DFT results

r²SCAN+rVV10 gives C24H22N4O6 [P-1] a shortest H–O bond length of 1.00 angstrom, a shortest H–N bond length of 1.01 angstrom, a shortest C–H bond length of 1.08 angstrom, a shortest C–O bond length of 1.25 angstrom, a shortest O–N bond length of 1.31 angstrom and a distance between nearest carbon atoms of 1.37 angstrom.
DFT-r2SCAN predicts that CdHg2Zn2Te5 [Imm2] has a CBM effective mass of 0.05 m₀.